Computed values

Q: What does DFT-r2SCAN give for B4InSnTa4 (space group P-6m2)?
A: The volume of the unit cell is 134.4 Å³, the number of formula units Z is 1 and the volume per atom is 13.44 Å³.

Q: What does MS2 give for thorianite (thorium(IV) oxide)?
A: The cell volume is 172.8 Å³ and the number of formula units Z is 4.

Task: estimate the SevenNet-l3i5+D3(BJ) (machine-learned potential) result for chlorothiazide form I (C7H6ClN3O4S2).
Answer: cell volume 255.8 Å³ and number of atoms in the cell 23

Q: What does DFT-r2SCAN give for Dy5Hg2Sn (space group I4/mcm)?
A: The volume of the unit cell is 876.5 Å³ and the number of formula units Z is 4.

Task: estimate the DFT-r2SCAN result for Cs3H4NaPd2 (space group Cmcm).
Answer: volume of the unit cell 960.8 Å³ and number of formula units Z 4

Q: What does DFT-PBEsol give for LaInO3 (space group P63/mmc)?
A: The cell volume V is 154.7 Å³ and the number of atoms in the cell is 10.

Q: What does DFT-PBEsol give for GeNi2Sr (space group R-3m)?
A: The conventional cell volume (hexagonal axes, 12 atoms) is 223.8 Å³ and the volume per atom is 18.65 Å³.

Q: What does DFT-PBEsol give for C3Nb4Si MAX phase?
A: The unit cell volume is 196.7 Å³, the number of atoms in the cell is 16 and the volume per atom is 12.30 Å³.

Q: What does rev-vdW-DF2 give for Ga2InBN4 (space group P-6m2)?
A: The cell volume is 123.9 Å³ and the number of formula units Z is 1.

Q: What does DFT-r2SCAN give for La2Au3Zn4Ge (space group P-4m2)?
A: The unit cell volume (10 atoms) is 204.7 Å³.

Q: What does DFT-HSE06 give for FeSi2 (space group P42/mnm)?
A: The unit-cell volume is 85.11 Å³ and the number of atoms in the cell is 6.

Q: What does DFT-PBE give for MgSe2Zn (space group R-3m)?
A: The conventional cell volume (hexagonal axes) is 241.8 Å³, the number of atoms in the cell is 12 and the volume per atom is 20.15 Å³.